[HSE06 hybrid DFT] Ba2H3I (space group P-3m1), (11-20) slab, 8.9 Å thick film: computed energy gap = 3.50 eV
[DD-RSH-CAM] Cu2B2SeS3 (space group C2), substitutional Si impurity at the B site: (-/+) defect level above the top of the valence band = 2.31 eV, (-/+) defect level below the bottom of the conduction band = 0.58 eV